{"formula": "Cs₃CoF₆", "sg": "I4/m", "xc": "r2SCAN+U", "unit-cell volume (20 atoms) [Å³]": 415.6}
{"formula": "GeP (germanium monophosphide)", "sg": "Cmc2₁", "xc": "r2SCAN+D3(BJ)", "unit-cell volume [Å³]": 1044, "number of atoms in the cell": 48, "volume per atom [Å³]": 21.74}
{"formula": "CsNaPH", "sg": "P3m1", "xc": "WC", "unit-cell volume (Z = 1) [Å³]": 105.0}
{"formula": "Bi₃SbO₇", "sg": "P1̄", "xc": "r2SCAN+rVV10", "unit-cell volume (22 atoms) [Å³]": 325.2}